First-principles data

Sr$_{3}$ZnTa$_{2}$O$_{9}$ (space group P$\bar{3}$m1)
functional: r²SCAN
unit cell volume (Z = 1): 194.1 Å³
volume per atom: 12.94 Å³